Crystal & Space group & Theory & Result \\
\hline
Sr₂PtBr & P2₁/m & r2SCAN+rVV10 & Im ε_inter at ħω = 0.5 eV 19; Im ε_inter at ħω = 0.75 eV 13; Im ε_inter at ħω = 1 eV 9.0; Im ε_inter at ħω = 1.25 eV 3.7; Im ε_inter at ħω = 1.5 eV 3.3; Im ε_inter at ħω = 2 eV 6.6 \\
Sc3Se4 & Cmmm & r²SCAN & Im ε_inter at ħω = 0.5 eV 0.47; Im ε_inter at ħω = 0.75 eV 0.21; Im ε_inter at ħω = 1 eV 0.29; Im ε_inter at ħω = 1.25 eV 1.0; Im ε_inter at ħω = 1.5 eV 1.2; Im ε_inter at ħω = 2 eV 0.52 \\
V₂Ru & I4/mmm & r²SCAN & Im ε_inter at ħω = 3 eV 33; Im ε_inter at ħω = 5 eV 10 \\
Nb5Ru6Cu & Immm & r²SCAN & Im ε_inter at ħω = 0.5 eV 81; Im ε_inter at ħω = 0.75 eV 64; Im ε_inter at ħω = 1 eV 51; Im ε_inter at ħω = 1.25 eV 45; Im ε_inter at ħω = 1.5 eV 36; Im ε_inter at ħω = 2 eV 34 \\
Y3TiBi5 & P63/mcm & r2SCAN+rVV10 & Im ε_inter at ħω = 0.5 eV 31; Im ε_inter at ħω = 0.75 eV 40; Im ε_inter at ħω = 1 eV 32; Im ε_inter at ħω = 1.25 eV 26; Im ε_inter at ħω = 1.5 eV 28; Im ε_inter at ħω = 2 eV 23 \\
MgTiPd₂Ga₂ & P3̄m1 & r²SCAN & Im ε_inter at ħω = 3 eV 14; Im ε_inter at ħω = 5 eV 7.1 \\
MgCuAl & Amm2 & r²SCAN & Im ε_inter at ħω = 3 eV 11; Im ε_inter at ħω = 5 eV 3.9 \\
WNi₃Pd₂ & Cmmm & r²SCAN & Im ε_inter at ħω = 0.5 eV 69; Im ε_inter at ħω = 0.75 eV 61; Im ε_inter at ħω = 1 eV 59; Im ε_inter at ħω = 1.25 eV 63; Im ε_inter at ħω = 1.5 eV 48; Im ε_inter at ħω = 2 eV 42 \\
ordered LaMg₀.₂₅Zn₀.₇₅ & Pmmm & r²SCAN & Im ε_inter at ħω = 0.5 eV 34; Im ε_inter at ħω = 0.75 eV 26; Im ε_inter at ħω = 1 eV 32; Im ε_inter at ħω = 1.25 eV 35; Im ε_inter at ħω = 1.5 eV 30; Im ε_inter at ħω = 2 eV 22 \\
HfTi₂Pt₉ & P4/mmm & r²SCAN & Im ε_inter at ħω = 3 eV 34; Im ε_inter at ħω = 5 eV 8.3 \\
Sc₆CuSb₂ & P6̄2m & r²SCAN & Im ε_inter at ħω = 0.5 eV 25; Im ε_inter at ħω = 0.75 eV 22; Im ε_inter at ħω = 1 eV 25; Im ε_inter at ħω = 1.25 eV 26; Im ε_inter at ħω = 1.5 eV 20; Im ε_inter at ħω = 2 eV 12 \\
YSc₂AuC & P4/mmm & r²SCAN & Im ε_inter at ħω = 3 eV 11; Im ε_inter at ħω = 5 eV 8.0 \\
Ca₄ScNb₃N₈ & R3̄m & r²SCAN & Im ε_inter at ħω = 3 eV 9.3; Im ε_inter at ħω = 5 eV 4.3 \\
Zr₄AgZn₃ & P4/mmm & r²SCAN & Im ε_inter at ħω = 3 eV 14; Im ε_inter at ħω = 5 eV 7.0 \\
Nb2RhSi2 & C2/m & r²SCAN & Im ε_inter at ħω = 3 eV 16; Im ε_inter at ħω = 5 eV 10 \\
ZrRh₂Zn & Fm3̄m & r²SCAN & Im ε_inter at ħω = 0.5 eV 50; Im ε_inter at ħω = 0.75 eV 54; Im ε_inter at ħω = 1 eV 51; Im ε_inter at ħω = 1.25 eV 41; Im ε_inter at ħω = 1.5 eV 31; Im ε_inter at ħω = 2 eV 12 \\
In2GaSn & P4/mmm & r²SCAN & Im ε_inter at ħω = 0.5 eV 95; Im ε_inter at ħω = 0.75 eV 59; Im ε_inter at ħω = 1 eV 45; Im ε_inter at ħω = 1.25 eV 42; Im ε_inter at ħω = 1.5 eV 46; Im ε_inter at ħω = 2 eV 21 \\
CaLaNi & Cmcm & r²SCAN & Im ε_inter at ħω = 0.5 eV 57; Im ε_inter at ħω = 0.75 eV 42; Im ε_inter at ħω = 1 eV 30; Im ε_inter at ħω = 1.25 eV 25; Im ε_inter at ħω = 1.5 eV 18; Im ε_inter at ħω = 2 eV 13 \\
LaSc₂Cu₂Ga₂ & R3̄m & r²SCAN & Im ε_inter at ħω = 0.5 eV 21; Im ε_inter at ħω = 0.75 eV 29; Im ε_inter at ħω = 1 eV 26; Im ε_inter at ħω = 1.25 eV 33; Im ε_inter at ħω = 1.5 eV 26; Im ε_inter at ħω = 2 eV 19 \\
NbV₂Ga₂ & C2/m & r²SCAN & Im ε_inter at ħω = 0.5 eV 52; Im ε_inter at ħω = 0.75 eV 47; Im ε_inter at ħω = 1 eV 40; Im ε_inter at ħω = 1.25 eV 36; Im ε_inter at ħω = 1.5 eV 32; Im ε_inter at ħω = 2 eV 22 \\
Au₃In₂Bi & Cmcm & r²SCAN & Im ε_inter at ħω = 3 eV 8.2; Im ε_inter at ħω = 5 eV 4.2 \\
Ba₂Sr₃Al₅Ge & P6̄m2 & r²SCAN & Im ε_inter at ħω = 0.5 eV 16; Im ε_inter at ħω = 0.75 eV 25; Im ε_inter at ħω = 1 eV 35; Im ε_inter at ħω = 1.25 eV 34; Im ε_inter at ħω = 1.5 eV 22; Im ε_inter at ħω = 2 eV 20 \\
La₂Mg₄IrCu & Amm2 & r²SCAN & Im ε_inter at ħω = 3 eV 11; Im ε_inter at ħω = 5 eV 5.2 \\
Ca8Rh3Ag2 & Cmmm & r²SCAN & Im ε_inter at ħω = 0.5 eV 55; Im ε_inter at ħω = 0.75 eV 44; Im ε_inter at ħω = 1 eV 39; Im ε_inter at ħω = 1.25 eV 32; Im ε_inter at ħω = 1.5 eV 22; Im ε_inter at ħω = 2 eV 11 \\